CsTl2ZrBr8 [P2/m] by r²SCAN+rVV10 -> mean Bader charge on cesium atoms 0.87 e, mean Bader charge on thallium atoms 0.71 e, mean Bader charge on zirconium atoms 2.27 e, mean Bader charge on bromine atoms -0.57 e
W₂Sc₂C₃ [C2/m] by DFT-r2SCAN -> mean Bader charge on scandium atoms 1.68 e, mean Bader charge on tungsten atoms 1.01 e, mean Bader charge on carbon atoms -1.79 e
LaGe₅ [Immm] by DFT-r2SCAN -> mean Bader charge on lanthanum atoms 1.47 e, mean Bader charge on germanium atoms -0.29 e
Ga₃Co₂Ca₂ [C2/m] by DFT-r2SCAN -> mean Bader charge on calcium atoms 1.32 e, mean Bader charge on cobalt atoms -0.69 e, mean Bader charge on gallium atoms -0.42 e
Cu6Zn2Si [C2/m] by DFT-r2SCAN -> mean Bader charge on copper atoms -0.07 e, mean Bader charge on zinc atoms 0.23 e, mean Bader charge on silicon atoms -0.04 e
TlTi2(PO4)3 [R-3c] by DFT-r2SCAN -> mean Bader charge on thallium atoms 0.87 e, mean Bader charge on titanium atoms 2.48 e, mean Bader charge on phosphorus atoms 3.91 e, mean Bader charge on oxygen atoms -1.46 e
K3AtBr2 [P-3m1] by r²SCAN+rVV10 -> mean Bader charge on potassium atoms 0.83 e, mean Bader charge on astatine atoms -0.80 e, mean Bader charge on bromine atoms -0.84 e
AgCuRh [P4/nmm] by DFT-r2SCAN -> mean Bader charge on rhodium atoms -0.11 e, mean Bader charge on copper atoms 0.15 e, mean Bader charge on silver atoms -0.04 e
Ni₆Sc₂P₅ [I4/mmm] by DFT-r2SCAN -> mean Bader charge on scandium atoms 1.62 e, mean Bader charge on nickel atoms 0.03 e, mean Bader charge on phosphorus atoms -0.68 e
YTbCF₂ [P3m1] by DFT-r2SCAN -> mean Bader charge on terbium atoms 1.94 e, mean Bader charge on yttrium atoms 2.03 e, mean Bader charge on carbon atoms -2.26 e, mean Bader charge on fluorine atoms -0.86 e
PtLa₂Si₂ [C2/m] by DFT-r2SCAN -> mean Bader charge on lanthanum atoms 1.49 e, mean Bader charge on platinum atoms -1.64 e, mean Bader charge on silicon atoms -0.66 e
NiZr₂As₂ [P6₃/mmc] by DFT-r2SCAN -> mean Bader charge on zirconium atoms 1.64 e, mean Bader charge on nickel atoms -0.50 e, mean Bader charge on arsenic atoms -1.39 e
V₂AmBiO₈ [I4̄m2] by DFT-r2SCAN -> mean Bader charge on bismuth atoms 2.16 e, mean Bader charge on americium atoms 2.24 e, mean Bader charge on vanadium atoms 2.25 e, mean Bader charge on oxygen atoms -1.11 e
Cu6ZnSi [P-6m2] by DFT-r2SCAN -> mean Bader charge on copper atoms -0.04 e, mean Bader charge on zinc atoms 0.24 e, mean Bader charge on silicon atoms 0.02 e
Hf2ZrAuN [P4/mmm] by DFT-r2SCAN -> mean Bader charge on hafnium atoms 1.50 e, mean Bader charge on zirconium atoms 1.52 e, mean Bader charge on gold atoms -2.39 e, mean Bader charge on nitrogen atoms -2.12 e
Cs2(OH)I [P21/m] by r²SCAN+rVV10 -> mean Bader charge on cesium atoms 0.82 e, mean Bader charge on oxygen atoms -1.33 e, mean Bader charge on hydrogen atoms 0.49 e, mean Bader charge on iodine atoms -0.80 e